Within PBEsol, MgCrBr6 (space group R-3) (remark: another spin order may be lower) is found to have a magnetic moment per formula unit of 2.01 μB. Within HSE06, NiHfF6 (space group Fm-3m) (remark: the magnetic order is undecided) is found to have a magnetic moment per formula unit of 0.00 μB.